According to r2SCAN meta-GGA, Y2La2O in P4/mmm, tetragonal has a N(E) within ~0.2 eV of E_F of 1.285 states/eV per atom, an isotropically averaged Drude plasma energy of 3.942 eV, a ħω_p,ab of 4.141 eV, a Drude plasma energy ħω_p along the c axis of 3.508 eV, a direction-averaged ρλ of 11.51 10⁻¹⁶ Ω m² and a resistivity–mean free path product in the basal plane of 10.78 10⁻¹⁶ Ω m².
According to r²SCAN+SOC, Hf2PdSb3 in P-4m2, tetragonal has a N(E) within ~0.2 eV of E_F of 0.455 states/eV per atom.